Simulation summary

* RbVO₂(SeO₄)·3H₂O (P2₁, no. 4), positive charge carriers (holes): r2SCAN+SOC (remark: The holes are so heavy that they may hop rather than move in bands, which the calculation assumes) maximum S²σ/τ at 300 K 1.5 ×10¹⁰ W/(m K² s), maximum S²σ/τ at 600 K 0.88 ×10¹⁰ W/(m K² s), maximum S²σ/τ at 900 K 0.92 ×10¹⁰ W/(m K² s)
* t-tellurium, positive charge carriers (holes): HSE06+SOC maximum S²σ/τ at 300 K for abs(S) ≥ 100 μV/K 14 ×10¹⁰ W/(m K² s)